{"formula": "δ-TiH₂", "xc": "rev-vdW-DF2", "unit-cell volume (12 atoms) [Å³]": 85.89}
{"formula": "Al3 In3 P5 Sb1", "sg": "#156", "xc": "MS-B86bl", "cell volume V [Å³]": 296.3, "number of formula units Z": 1, "volume per atom [Å³]": 24.69}
{"formula": "Cl1 Fe1 Na1 O6", "sg": "#149", "xc": "DFT-PBEsol", "unit-cell volume (Z = 1) [Å³]": 98.83, "volume per atom [Å³]": 10.98}
{"formula": "Ge1 Ti2 Zn1", "sg": "#139", "xc": "DFT-PBEsol", "unit cell volume (8 atoms) [Å³]": 118.5}